DFT results

| crystal | space group | method | remark | cell volume V (Z = 1) [Å³] |
|---|---|---|---|---|
| C3O8Si | P3m1 | SevenNet-l3i5 (machine-learned potential) | doubtful: it relaxed to a cell whose proportions differ from the given one's by over 8% | 205.8 |